crystal; space group; theory; result
SbBAs2; P3m1; rev-vdW-DF2; volume of the unit cell (12 atoms) 270.4 Å³
Te2S6; P21/c; r2SCAN+rVV10; "volume of the unit cell 911.4 Å³; number of formula units Z 4; volume per atom 28.48 Å³"
LaScO3; P3m1; MACE-MPA-0+D3(BJ) (machine-learned potential); "volume of the unit cell 69.29 Å³; number of formula units Z 1"
Y2GaInN4; I-4m2; MS2; "volume of the unit cell 208.1 Å³; number of formula units Z 2"